formula	symmetry	system	theory	remark	result
Sc₂S	P3̄m1	-	DFT (r2SCAN)	-	cell volume per atom 20.7 Å^3/atom
P3Cl	Cmc21	-	DFT (r2SCAN)	doubtful: it includes the strain energy of another functional's geometry	ΔHf 0.10 eV atom⁻¹
Sr₃Ag₂In₄	C2/m	-	DFT (r2SCAN)	-	interband imaginary permittivity ε″ at 0.5 eV 39; interband imaginary permittivity ε″ at 0.75 eV 24; interband imaginary permittivity ε″ at 1 eV 18; interband imaginary permittivity ε″ at 1.25 eV 19; interband imaginary permittivity ε″ at 1.5 eV 38; interband imaginary permittivity ε″ at 2 eV 19
Na₃Ga₃Te₂O₁₂	Ia3̄d	-	DFT (r2SCAN)	-	bulk modulus 114 GPa
Hf₂Al	Cmcm	-	r²SCAN-L	doubtful: it includes the strain energy of another functional's geometry	ΔHf -0.24 eV atom⁻¹
InSb₂S₄F	C2/m	holes	r²SCAN + spin-orbit coupling	-	Seebeck coefficient S at room temperature and doping concentration 1e+18 cm⁻³ 593 μV K⁻¹; Seebeck coefficient S at room temperature and doping concentration 1e+19 cm⁻³ 395 μV K⁻¹; Seebeck coefficient S at room temperature and doping concentration 1e+20 cm⁻³ 202 μV K⁻¹; Seebeck coefficient S at room temperature and doping concentration 1e+21 cm⁻³ 44 μV K⁻¹
Nb3WSi2C6	P3m1	+1.5% shear strain between [11-20] and [0001]	hybrid DFT (HSE06)	-	computed energy gap 0.00 eV
LaAl12	I4/mmm	-	DFT (r2SCAN)	-	bare Drude plasma energy 6.49 eV; lowest of the three principal unscreened plasma energies 6.38 eV; lowest volume plasmon energy Ep 14.72 eV; −Re(ε)/Im(ε) at a wavelength of 633 nm 1.3; solar absorptance of an opaque sample 16 %; light transmittance τv of a 10 nm layer 10 %
C₁₃H₁₆F₃NO	P1̄	-	r²SCAN+rVV10	-	C24 -2.6 GPa; C25 -1.3 GPa; C26 -1.0 GPa; C34 -2.0 GPa; C35 -1.8 GPa; C36 -0.1 GPa
MgZnS₂	Pna2₁	-	DFT (r2SCAN)	-	dω_max/dP 7.6 cm-1/GPa; Grüneisen parameter of the highest-frequency mode 1.42; lowest Grüneisen parameter among modes from 50 cm-1 upward -1.4; K0 68 GPa
AgPd₇O₁₂	P2/m	-	DFT (r2SCAN)	the magnetic order is undecided	net spin moment 0.03 μB/atom
Ti₃Se₄	C2/m	(010) surface plane, 3.5 Å slab	hybrid DFT (HSE06)	doubtful	computed minimum direct band gap 0.443 eV